Simulation summary

Q: What does r2SCAN+D3(BJ)-ATM give for layered perovskite calcium pyroniobate (space group P2_1)?
A: The static εr is 34.0.
As measured, it has a static permittivity of 45 (monoclinic, constant strain, 33 component).

Q: What does r²SCAN give for SrWON2 (space group Pca21) (at 300 K)?
A: The κL is 5.8 W/(m·K), the monoisotopic lattice thermal conductivity is 5.8 W/(m·K), the lattice thermal conductivity at a grain size of 100 nm is 4.5 W/(m·K), the thermal diffusivity α (lattice only) is 2.4 mm²/s, the constant-volume heat capacity is 2.45 MJ/(m³ K) and the anharmonic linewidth/frequency (heat-capacity-weighted, %) is 1.6.

Task: estimate the r2SCAN with hybrid band edges result for a-Ho0.8Mg0.2O1.4/InGaP2 (remark: a learned potential made the glass; this method failed its lab check; 4f levels left out).
Answer: conduction band offset (Ho0.8Mg0.2O1.4 relative to InGaP2) 1.529 eV and valence band offset (hole barrier) 2.268 eV

Q: What does r²SCAN give for SnZnCo (space group Cmcm)?
A: The TCW is -288 K.

Q: What does MACE-MPA-0 (machine-learned potential) give for FeAlSr6O2 (space group Fm-3m) (-1% uniaxial strain along [111])?
A: The lowest zone-centre optic mode frequency (negative when imaginary) is -33.76 cm^-1.

Q: What does r²SCAN give for Y6N5F (space group C2/m) (-1% biaxial strain in the (001) plane)?
A: The lattice parameter along the a axis is 5.947 Å, the b-axis lattice constant is 10.29 Å, the c is 6.020 Å, the volumetric mass density is 5.946 g cm⁻³, the mean nearest-neighbour (NN) spacing is 2.362 Å and the minimum first-shell coordination distance d_min of N is 2.316 Å.

Q: What does r2SCAN+rVV10 shifted to the HSE06 gap give for UMgCl6 (space group C2/m)?
A: The refractive index nb at 589 nm is 1.75, the refractive index (589 nm, 4° from c) is 1.81 and the index of refraction at 589 nm approximately perpendicular to the bc-plane is 1.83.

Q: What does r2SCAN+rVV10 give for the (11-20) surface of LiClO4·3H2O (space group P63mc) (ending in half a plane of H over half a plane of H and O)?
A: The E_surf is 0.33 J m-2.

Task: estimate the r2SCAN + spin-orbit coupling result for holes in La3SbO3 (space group C2/m) (remark: The undoped crystal's own electrons and holes change the coefficient by 10 μV/K or more up to 10¹⁸ per cm³ at 900 K, and the second set's often at heavier doping and lower temperature too. Those values hang on the gap, and on giving electrons and holes the same relaxation time. r2SCAN usually makes a gap too narrow. HSE06 gives these bands a gap of 1.26 eV).
Answer: maximum PF/τ at 300 K 22 ×10¹⁰ W/(m K² s), maximum PF/τ at 600 K 48 ×10¹⁰ W/(m K² s) and maximum PF/τ at 900 K 62 ×10¹⁰ W/(m K² s)

Q: What does r2SCAN+U give for FeNi3La4O12 (space group P-1)?
A: The closest Fe–O contact distance is 1.94 Å, the closest Ni–O contact distance is 1.95 Å and the closest La–O contact distance is 2.42 Å.

Task: estimate the HSE result for Sr2P2O7 (strontium pyrophosphate) (space group C2/m).
Answer: theoretical VBM–CBM gap 6.73 eV

Task: estimate the r2SCAN+U shifted to the HSE06 gap result for RhFe2Ba3O9 (space group P-3m1).
Answer: refractive index n (λ → ∞) 2.94, optical permittivity ε_opt 8.65, 589 nm refractive index 2.99, Δn(λ → ∞) 0.063, refractive-index anisotropy at 589 nm 0.321 and photon energy hν at the 1 per micron onset of direct absorption 1.28 eV

Q: What does r²SCAN give for the point defect V(Sr)^{0} in Pd5Sr (space group P6/mmm) (Sr-rich)?
A: The formation energy without structural relaxation is 5.19 eV and the change in total magnetic moment is 0.0 μB.

Q: What does GGA-PBEsol give for Fe2Nb (space group I4/mmm)?
A: The B0 is 207 GPa.

Q: What does rev-vdW-DF2 give for ordered Zr0.5Ti0.5Cl2Br2 (space group P2) (1 + 1 superlattice)?
A: The enthalpy of formation is -1.72 eV/atom.

Task: estimate the SOGGA result for MgPb3TeSSe2 (space group C2/m).
Answer: theoretical Eg^dir 0.627 eV

Q: What does r²SCAN give for K2B2S7 (space group C2/c) (remark: without LO-TO splitting)?
A: The top zone-centre optical mode is 749 cm^-1.

Task: estimate the r2SCAN with HSE06 band edges result for a vanadium-on-Ga substitution in ordered In0.25Ga0.75N (space group Cm) (site 2a at 0.5 0 0.5).
Answer: N_unpaired (q = +2) 0.00, N_unpaired (q = +1) 1 and N_unpaired (q = 0) 2

Task: estimate the r²SCAN result for Pt3PdBa2As4 (space group P-4m2).
Answer: lightness in the CIE L*a*b* color space 71, a* 8, CIE b* 15 and chroma (C*ab) 17

Q: What does r²SCAN give for GaCuSiSe4 (space group I-4)?
A: The fixed-lattice el-ph contribution to dE_g/dT at 300 K is -0.51 meV/K, the fixed-lattice el-ph contribution to ΔEg(ZPR) is -75 meV and the electron-phonon renormalization of the band gap at 300 K (fixed lattice) is -186 meV.

Q: What does r²SCAN give for GdMg (space group P4/mmm)?
A: The average atomic basin volume of gadolinium from Bader analysis is 28.8 Å^3 and the average atomic basin volume of magnesium from Bader analysis is 27.7 Å^3.

Q: What does r²SCAN give for CsCl-type PdLi (space group Pm-3m)?
A: The B0 is 82 GPa.

Task: estimate the PET-OMat-S (machine-learned potential) result for MnTiF6 (manganese hexafluorotitanate) (space group R-3).
Answer: lowest zone-centre optic mode frequency (negative when imaginary) 40.50 cm^-1

Q: What does r2SCAN+rVV10 with HSE06 band edges give for the point defect Hg(Se) in HgBaSe2 (space group Pmc2_1) (site 2a at 0 0.23 0.62)?
A: The ε(2+/0) − Ev is 1.10 eV, the Ec − ε(2+/0) is 0.47 eV, the ε(0/2−) − Ev is 1.43 eV and the Ec − ε(0/2−) is 0.13 eV.